Simulation summary

1. NiCoF4 in Cmmm, No. 65: a learned potential, harmonic, at constant volume, on a structure that the potential relaxed and DFT didn't harmonic vibrational heat capacity at T = 298 K using a machine-learning force field (MLFF) 125.4 J/(mol K)